Crystal & Space group & Method & Remark & Result \\
\hline
CdAlPS & R3m & r2SCAN & - & volume of the unit cell (hexagonal axes, 12 atoms) 269.7 Å³ \\
K2NiF4-type O4SnSr2 & I4/mmm & SevenNet-0 (machine-learned potential) & - & volume of the unit cell 215.5 Å³; number of formula units Z 2 \\
Bi2BrLaO4 & P4/mmm & LDA & - & volume of the unit cell (Z = 1) 140.3 Å³ \\
AlBiFeLaO6 & R3 & HSE03 & not the ground state & volume of the unit cell (hexagonal axes) 346.6 Å³; number of formula units Z 3; volume per atom 11.55 Å³ \\
Ta5Mo & C2/m & PBEsol & - & volume of the unit cell (12 atoms) 206.6 Å³ \\
Ag9Al3V2 & P-3m1 & PBE & - & volume of the unit cell 262.9 Å³; number of formula units Z 1 \\
RbS3Ta & P2_1/m & r2SCAN+rVV10 & - & volume of the unit cell 268.1 Å³; number of formula units Z 2 \\
CoSc4 & P-1 & vdW-DF3-opt1 & - & volume of the unit cell 99.33 Å³; number of atoms in the cell 5 \\
Be4FeRu3Si4 & Imm2 & PBEsol & doubtful: it relaxed to a cell whose proportions differ from the given one's by over 8% & volume of the unit cell 256.8 Å³; number of formula units Z 2 \\
HfPtS3Se3Sn & P1 & rVV10 & - & volume of the unit cell (9 atoms) 217.4 Å³; volume per atom 24.16 Å³ \\
Ni2RhSc8 & C2/m & r2SCAN & - & volume of the unit cell (22 atoms) 433.0 Å³ \\
Y3CoSn & P21/m & r2SCAN & - & volume of the unit cell 258.2 Å³; number of atoms in the cell 10 \\
rocksalt HgO & - & LDA & - & volume of the unit cell 108.7 Å³; number of formula units Z 4 \\
Pd8STe & P-4 & PBEsol & - & volume of the unit cell 155.4 Å³; number of formula units Z 1 \\
K4Ag2AsP & Amm2 & r2SCAN+rVV10 & - & volume of the unit cell (16 atoms) 451.2 Å³ \\
Bi2Sn2Te5 & P-3m1 & r2SCAN+rVV10 & - & volume of the unit cell 305.1 Å³; number of formula units Z 1 \\
Rb3Y2PuTe6 & C2/m & r2SCAN+rVV10 & - & volume of the unit cell 897.4 Å³; number of formula units Z 2; volume per atom 37.39 Å³ \\
Fe8SnZr3 & P-4m2 & r2SCAN & - & volume of the unit cell (12 atoms) 177.2 Å³ \\
Ge5N8Si & Pm & SevenNet-l3i5 (machine-learned potential) & - & volume of the unit cell 172.6 Å³; number of formula units Z 1; volume per atom 12.33 Å³ \\
As4W5 & I4/m & r2SCAN & - & volume of the unit cell (18 atoms) 305.4 Å³ \\
Pb2C & Fm-3m & PET-OMAD-S (machine-learned potential) & - & volume of the unit cell (Z = 4) 273.7 Å³; volume per atom 22.81 Å³ \\
Gd2IrRh & Fm-3m & r2SCAN & - & volume of the unit cell 327.8 Å³; number of atoms in the cell 16; volume per atom 20.49 Å³ \\
L12 Pt3Zn & - & rVV10 & - & volume of the unit cell (Z = 1) 62.22 Å³; volume per atom 15.55 Å³ \\
Al2NiTi & Cmcm & MEAM (force field) & doubtful: it relaxed to a cell whose proportions differ from the given one's by over 8% & volume of the unit cell (Z = 4) 231.5 Å³ \\
FeHfInIr & F-43m & HISS & - & volume of the unit cell 253.8 Å³; number of atoms in the cell 16 \\
Ni7Si & Fm-3m & r2SCAN & - & volume of the unit cell (32 atoms) 335.7 Å³ \\
Pd9Ti2Y & P4/mmm & r2SCAN & - & volume of the unit cell 186.4 Å³; number of atoms in the cell 12 \\
cubic GeO3Sr & - & rVV10 & - & volume of the unit cell 58.25 Å³; number of formula units Z 1; volume per atom 11.65 Å³ \\
AlInS4Si & P-42c & r2SCAN & - & volume of the unit cell (14 atoms) 353.2 Å³ \\
IrRbS2 & R-3m & r2SCAN & - & volume of the unit cell (hexagonal axes) 299.0 Å³; number of formula units Z 3 \\
Mg16S8Se15TeZn8 & P1 & r2SCANh & - & volume of the unit cell (48 atoms) 1154 Å³ \\
Ba8In2Sn & Immm & r2SCAN & - & volume of the unit cell 977.7 Å³; number of formula units Z 2 \\